First-principles data

tetragonal ZrNbMo₂Cr₄C₄ (I4mm) was studied in GGA-PBEsol, where its volume of the unit cell equals 270.7 Å³, its number of atoms in the cell equals 24 and its volume per atom equals 11.28 Å³.